Calculated properties

Cs5V2Cl12 (P-1)
functional: r2SCAN+U+rVV10
magnetic moment per atom: 0.2 Bohr magnetons per atom